Calculated properties

In(NO3)3 (Cc) was studied in r2SCAN, where its K_0 equals 12 GPa.
MnCoSi (P-62m, #189) was studied in r2SCAN, where its mean Bader atomic volume of manganese equals 10.6 Å3, its mean Bader atomic volume of cobalt equals 12.2 Å3 and its mean Bader atomic volume of silicon equals 13.3 Å3.